{"compound": "body-centered cubic Li", "method": "PBEsol", "conventional cell volume [Å³]": 40.54, "number of atoms in the cell": 2}
{"compound": "Na3Ga3SiSe8", "space_group": "P422, no. 89", "method": "r2SCAN+rVV10", "unit cell volume [Å³]": 736.5, "number of formula units Z": 2}
{"compound": "Ti3W2SbAs9", "space_group": "C2/m", "method": "r2SCAN", "cell volume V [Å³]": 1073, "number of formula units Z": 4, "volume per atom [Å³]": 17.88}
{"compound": "MgCd3Se2Te2", "space_group": "P3m1, no. 156", "method": "AM05", "conventional cell volume [Å³]": 251.0, "number of atoms in the cell": 8}
{"compound": "Rh3Pb2Se2", "space_group": "R-3m", "method": "r2SCAN", "volume of the conventional unit cell (hexagonal axes) [Å³]": 422.5, "number of formula units Z": 3, "volume per atom [Å³]": 20.12}
{"compound": "TiTaNb2N4", "space_group": "P4/mmm, no. 123", "method": "PBE", "unit cell volume (8 atoms) [Å³]": 84.42}
{"compound": "Ge3Sn", "space_group": "P3m1", "method": "TM", "remark": "doubtful: the cell isn't fully relaxed", "unit-cell volume [Å³]": 100.1, "number of formula units Z": 1, "volume per atom [Å³]": 25.04}
{"compound": "Ta6GaSi", "space_group": "P-6m2, no. 187", "method": "PET-OMAD-S (machine-learned potential)", "unit cell volume (Z = 1) [Å³]": 133.5, "volume per atom [Å³]": 16.69}
{"compound": "AgAlBr4", "space_group": "P-42c, no. 112", "method": "r2SCAN+rVV10", "unit-cell volume (Z = 2) [Å³]": 381.5}
{"compound": "YAg2O4", "space_group": "C2/c", "method": "r2SCAN", "unit cell volume [Å³]": 352.0, "number of formula units Z": 4, "volume per atom [Å³]": 12.57}
{"compound": "KFeBr4", "space_group": "Pnma, no. 62", "method": "r2SCAN+rVV10", "unit-cell volume [Å³]": 805.9, "number of atoms in the cell": 24}
{"compound": "Zr2Ti3", "space_group": "R-3m, no. 166", "method": "PBEsol", "cell volume (hexagonal axes) [Å³]": 279.6, "number of formula units Z": 3}
{"compound": "MgZnSi2Sb4", "space_group": "I-4, no. 82", "method": "PET-OMAD-S (machine-learned potential)", "unit cell volume [Å³]": 455.3, "number of atoms in the cell": 16, "volume per atom [Å³]": 28.45}
{"compound": "NbCu", "space_group": "R-3m", "method": "MACE-MPA-0 (machine-learned potential)", "unit cell volume (hexagonal axes) [Å³]": 94.25, "number of formula units Z": 3, "volume per atom [Å³]": 15.71}
{"compound": "HfRuTaO7", "space_group": "P21/c", "method": "r2SCAN+rVV10", "unit-cell volume [Å³]": 905.6, "number of atoms in the cell": 80}
{"compound": "LaIr3GeSi", "space_group": "P6/mmm, no. 191", "method": "PET-OMat-S (machine-learned potential)", "unit cell volume (12 atoms) [Å³]": 210.6}